intermetallic Ni5Pt6(1 2 -2) slab (space group P1), Ni5Pt6-terminated, with Ni5Pt6 beneath / DFT-r2SCAN / mean specific surface energy 1.72 J m⁻² / mean tensile surface stress averaged over in-plane directions 3.3 N/m
D022 NbPd3(0 0 1) slab (space group I4/mmm), NbPd-terminated, with 2 Pd beneath and, on the other side, terminated by 2 Pd, with NbPd beneath / DFT-r2SCAN / mean specific surface energy 2.18 J m⁻² / mean tensile surface stress averaged over in-plane directions 2.0 N/m
lanthanum nickel ruthenium boride (LaNiRuB2) (space group I-4m2), (1 0 1)-oriented surface, B-terminated, with Ru beneath and, on the other side, B-terminated, with Ni beneath / DFT-r2SCAN / mean specific surface energy 2.05 J m⁻² / mean tensile surface stress averaged over in-plane directions 0.8 N/m
yttrium germanide (Y5Ge3) (space group P63/mcm), (0001)-oriented surface, terminated by 2 Y, with Y3Ge3 beneath and, on the other side, Y3Ge3-terminated, with 2 Y beneath / DFT-r2SCAN / mean specific surface energy 1.20 J m⁻² / mean tensile surface stress averaged over in-plane directions 0.4 N/m
BaMgNiF6 (space group P-31c), (10-11) surface, ending in F over F and Ni and, on the other side, ending in F over F and Mg / r²SCAN+U / mean specific surface energy 0.71 J m⁻² / filled surface-state level above Ev 0.30 eV / bulk CBM minus lowest unoccupied surface-state energy 1.21 eV / mean tensile surface stress averaged over in-plane directions 0.4 N/m
barium zinc gallium silicide (BaZnGa2Si) (space group Imm2), (0 0 1)-oriented surface, terminated by half a plane of Ba, with Si beneath and, on the other side, terminated by half a plane of Ba, with Ga beneath / DFT-r2SCAN / mean specific surface energy 0.95 J m⁻² / mean tensile surface stress averaged over in-plane directions 1.5 N/m
NaCl-type PaN(1 1 1) slab, Pa-terminated, with N beneath and, on the other side, N-terminated, with Pa beneath / DFT-r2SCAN / mean specific surface energy 2.23 J m⁻² / mean tensile surface stress averaged over in-plane directions -0.7 N/m
intermetallic Ni2MnGa(1 1 1) slab (space group Fm-3m), Mn-terminated, with Ni beneath and, on the other side, Ni-terminated, with Ga beneath / DFT-r2SCAN / mean specific surface energy 1.93 J m⁻² / mean tensile surface stress averaged over in-plane directions 2.3 N/m